Simulation summary

Task: estimate the r2SCAN result for ZrVMo (Imma).
Answer: colour CIELAB (L*) 84, colour CIELAB (a*) 0.00, colour CIELAB (b*) 2 and colour CIELAB (C*) 2

Q: What does r2SCAN+rVV10 give for TlSe<sub>2</sub>Cl<sub>6</sub> (No. 15)?
A: The field gradient Vzz (Tl) is -5.24 ×10²¹ V/m², the field gradient's asymmetry (Tl) is 0.99, the field gradient Vzz (Se) is -79.9 ×10²¹ V/m² and the field gradient's asymmetry (Se) is 0.08.

Q: What does DD-RSH-CAM give for Gd on Ga's site in ZnInGaO4 (R3m)?
A: The emission width at 300 K (electron capture at charge +1) is 0.65 eV.

Task: estimate the r2SCAN result for GaAg<sub>3</sub>SrSe<sub>4</sub> (No. 131).
Answer: calculated band gap 0.00 eV

Q: What does r2SCAN+rVV10 give for La<sub>6</sub>Ge<sub>2</sub>SbSe<sub>3</sub> (No. 12)?
A: The bulk modulus is 64 GPa.

Q: What does r2SCAN give for Y3CrC3 (Cmcm)?
A: The elastic constant (C11) is 232 GPa, the elastic constant (C12) is 83.5 GPa, the elastic constant (C13) is 58.5 GPa, the elastic constant (C22) is 219 GPa, the elastic constant (C23) is 55.1 GPa and the elastic constant (C33) is 277 GPa.

Task: estimate the r2SCAN+rVV10 result for Bi2Sb2Te3Se3 (R3m) (remark: without LO-TO splitting).
Answer: top optical phonon 184 cm-1

Q: What does r2SCAN give for ordered Zr<sub>0.8</sub>Ti<sub>0.2</sub>In (No. 123)?
A: The nearest neighbours (Ti–In) is 3.03 Å, the nearest neighbours (In–In) is 3.11 Å and the nearest neighbours (Zr–Zr) is 3.11 Å.

Q: What does r2SCAN give for La substituting for Ni at the NiSi(100)/Si(111) interface (0.65×10¹⁴ per cm²) (remark: another sort of site lies lower; the contact is strongly strained; an idealized interface; this method failed its lab check)?
A: The segregation energy (from the interior of NiSi) is -2.46 eV.

Q: What does r2SCAN with HSE06 band edges give for a Tl<sub>Pb</sub> center in Pb<sub>6</sub>B<sub>10</sub>O<sub>21</sub> (No. 2) (site 2i at 0.34 0.14 0.7, in the growth that favours it most)?
A: The formation energy with Fermi level in mid gap is 0.04 eV.

Q: What does r2SCAN with HSE06 band edges give for a v<sub>Ge</sub> center in ordered MgGe<sub>0.5</sub>Si<sub>0.5</sub>N<sub>2</sub> (No. 31)?
A: The emission width at 300 K (hole capture at charge -2) is 0.49 eV.

Task: estimate the r2SCAN result for RuOF<sub>2</sub> (No. 4).
Answer: energy above hull 91 meV/atom, cohesive energy 4.29 eV/atom and density 5.62 g/cm³

Q: What does r2SCAN+SOC give for VWNb<sub>2</sub>C<sub>4</sub> (No. 156)?
A: The energy of formation is -0.20 eV/atom.

Task: estimate the HSE06 result for ordered Rb<sub>1.5</sub>Li<sub>0.5</sub>CeO<sub>3</sub> (No. 12).
Answer: calculated band gap 4.26 eV

Q: What does r2SCAN+rVV10 give for La<sub>5</sub>SbTe<sub>4</sub> (No. 139)?
A: The shear modulus is 27.7 GPa, the Young's modulus is 72.1 GPa, the Poisson ratio is 0.30, the density is 6.49 g/cm³, the hydrostatic bulk modulus is 60.2 GPa and the universal anisotropy index is 3.9.

Q: What does r2SCAN+rVV10 give for CsInBr4 (Pnma)?
A: The calculated band gap is 3.47 eV.

Task: estimate the r2SCAN+rVV10 result for vanadium(IV) sulfide (No. 194).
Answer: barrier to sliding 2.13 meV/Å² and barrier to sliding, at the harder gap if there are two 2.13 meV/Å²

Task: estimate the HSE06 result for silver gallium disulfide (No. 156).
Answer: lattice constant a 3.576 Å, lattice constant c 6.856 Å, density 5.287 g/cm³, mean distance to the nearest neighbour 2.446 Å and mean distance from Ga to its 6 nearest neighbours 2.466 Å
Measurements on AgGaS2 (chalcopyrite, I-42d) find a density of 4.72 g/cm³ (X-ray).

Q: What does r2SCAN+rVV10 give for Pmmn RuB2(001) on R3c LiNbO3(11-20)?
A: The shortest distance across is 1.99 Å.

Task: estimate the PBEsol result for a neutral In-on-Rh antisite in Rh2NiInB (P4/mmm) (30-atom cell).
Answer: density of states within about 0.4 eV of the Fermi level 0.432 states/eV per atom

Task: estimate the r2SCAN result for AgPd<sub>2</sub>Ba<sub>6</sub> (No. 162).
Answer: volume 47.1 Å³/atom

Task: estimate the r2SCAN result for Li<sub>4</sub>OCl<sub>2</sub> (No. 139).
Answer: distance to the next valence band 0.00 eV

Q: What does r2SCAN+rVV10 give for the (100) face of RuAsTe (No. 14)?
A: The work function is 4.83 eV.

Q: What does r2SCAN + SOC give for AlAuTe (No. 12) (remark: The undoped crystal's own electrons and holes change the coefficient by 10 μV/K or more up to 10²⁰ per cm³ at 300 K, up to 10²⁰ at 600 K and up to 10²⁰ at 900 K, and the second set's often at heavier doping and lower temperature too. Those values, of which some even have their sign reversed, hang on the overlap, and on giving electrons and holes the same relaxation time. r2SCAN can close a real gap. HSE06 gives these bands no gap)?
A: The undoped conductivity over relaxation time (300 K) is 48 ×10¹⁸ per Ω m s, the undoped conductivity over relaxation time (600 K) is 52 ×10¹⁸ per Ω m s and the undoped conductivity over relaxation time (900 K) is 57 ×10¹⁸ per Ω m s.